With r2SCAN with HSE06 band edges, we obtain for a missing Zr atom (v(Zr)) in orthorhombic calcium zirconium trioxide a (+/0) charge transition level above the VBM of 1.44 eV, a (+/0) charge transition level below the CBM of 4.21 eV, a (0/3−) charge transition level above the VBM of 1.70 eV and a (0/3−) charge transition level below the CBM of 3.94 eV. With DFT (r2SCAN), we obtain for tetragonal intermetallic Ir2CuZn [P4mm] a cell length a of 2.727 angstrom, a c lattice constant of 7.259 angstrom, a theoretical density of 15.79 g cm⁻³, an average distance from each atom to its closest neighbor of 2.622 angstrom and a shortest interatomic contact of 2.585 angstrom. Calculations on monoclinic niobium vanadium carbide (Nb2V2C3) [C2/m] with DFT (r2SCAN) yield a single-axis rms displacement u_rms (Nb, 298 K) of 0.052 angstrom, a single-axis rms displacement u_rms (V, 298 K) of 0.053 angstrom and a single-axis rms displacement u_rms (C, 298 K) of 0.059 angstrom. Calculations on LiAgF2 [Pmma] with DFT (PBEsol) (remark: doubtful: the gap is so narrow that the bands may be inverted) yield an electron band mass of 0.46 mₑ. Calculations on tetragonal ordered In0.5Al0.5N [I-42d] (at 600 K) with DFT (r2SCAN) yield a median mean free path of heat-carrying phonons of 140 nm, a median group velocity of heat-carrying phonons of 3.9 km/s and a median phonon scattering time for heat-carrying modes of 36 ps. With DFT (r2SCAN), we obtain for cubic HfPbSrGeO6 [F-43m] a theoretical density of 8.57 g cm⁻³, a formation energy ΔE_cp relative to the most competing phases of 46 meV atom⁻¹ and an E_coh of 5.81 eV atom⁻¹. With MACE-MPA-0 (machine-learned potential), we obtain for monoclinic rubidium potassium telluride (RbKTe5) [Cm] an atomic volume of 40.3 Å3/atom. Calculations on a dilute Ga impurity in cubic intermetallic TaW [Fd-3m] with DFT (r2SCAN) (remark: it replaces Ta) yield a ΔH_soln (at solute saturation) of 1.15 eV and a ΔV on adding the solute of -2.4 Å³ per solute atom. With r2SCAN+rVV10, we obtain for cubic copper indium selenide (CuIn5Se8) [F-43m] (at 300 K) a cubic anharmonic force as a percentage of the harmonic force at classical thermal displacements of 21, a Γ_4ph as a percentage of Γ_total for heat-carrying phonons of 10 and a coherence contribution to lattice thermal conductivity in percent of 11. With HSE06 + spin-orbit coupling, we obtain for electrons in the conduction band of monoclinic rubidium lanthanum tungstate (RbLaW2O8) [C2/m] (remark: The electrons are so heavy that they may hop rather than move in bands, which the calculation assumes) a largest ratio of power factor to scattering time at 300 K of 3.4 ×10¹⁰ W/(m K² s), a largest ratio of power factor to scattering time at 600 K of 2.8 ×10¹⁰ W/(m K² s) and a largest ratio of power factor to scattering time at 900 K of 3.3 ×10¹⁰ W/(m K² s). Calculations on monoclinic Cr3MgCaNa3Si8O24 [P2] with r2SCAN+U yield an average Bader charge of Na of 0.89 e, an average Bader charge of Ca of 1.63 e, an average Bader charge of Mg of 1.77 e, an average Bader charge of Cr of 1.95 e, an average Bader charge of Si of 3.33 e and an average Bader charge of O of -1.61 e. Calculations on rhombohedral SnCd4S3Te2(11-20) surface [R3m] (4.1 Å film) with hybrid DFT (HSE06) yield a theoretical VBM–CBM gap of 2.75 eV. Calculations on tetragonal intermetallic TiVMo6 [P4/mmm] with MS1 yield a density of states within about 0.4 eV of the Fermi energy of 0.624 states/eV per atom. Calculations on amorphous Ge35Te35Se30 with r2SCAN+rVV10 (remark: a learned potential made the glass) yield an optical dielectric constant of 11.0 and an ε_s of 19.3. With DFT (r2SCAN), we obtain for Sr3Co(CN)3 [P63/m] (at 300 K) a median group velocity of heat-carrying phonons of 2.4 km/s and a median phonon scattering time for heat-carrying modes of 8.2 ps. Calculations on tetragonal magnesium indium telluride (MgIn2Te4) [P-42m] with r2SCAN+rVV10 yield a ΔE_hull of 0.0 meV atom⁻¹, an E_coh of 3.05 eV atom⁻¹, a theoretical density of 5.16 g cm⁻³ and a ΔH_f (incl. SOC) of -0.597 eV atom⁻¹. As measured, MgIn2Te4 (β-Cu2HgI4 type, I-42m) has a density of 5.39 g/cm³.